Simulation summary

[r2SCAN+rVV10] rhombohedral YOF(0001)/cubic NiSi₂(111) junction (remark: this method missed its lab check): static permittivity of the film's bulk crystal along the normal = 11.3, electronic permittivity of the film's bulk crystal along the normal = 3.11
[r2SCAN+rVV10] orthorhombic CaZrO₃(010)/hexagonal WN(101̄2) junction (remark: this method missed its lab check): static permittivity of the film's bulk crystal along the normal = 49.4, electronic permittivity of the film's bulk crystal along the normal = 4.23